{"compound": "ordered Cs₀.₅Na₀.₅Br", "space_group": "P4/nmm", "method": "r2SCAN+rVV10", "effective mass of holes in the a–b plane [m_0]": 0.96}
{"compound": "MgPt₄In₃", "space_group": "I4/mmm", "method": "DFT (r2SCAN)", "Pt 5d contribution to N(EF) in states per eV per Pt atom": 0.21, "In 5s contribution to N(EF) in states per eV per In atom": 0.063, "In 5p contribution to N(EF) in states per eV per In atom": 0.25}
{"compound": "BaCu(PO₄)Cl", "space_group": "P2₁2₁2₁", "method": "hybrid DFT (HSE06)", "magnitude of the largest Cu magnetic moment within atomic spheres [μB]": 0.76}
{"compound": "TiPtSn₂S₈", "space_group": "P2/m", "method": "HSE06+D3(BJ)", "calculated minimum direct band gap [eV]": 1.297}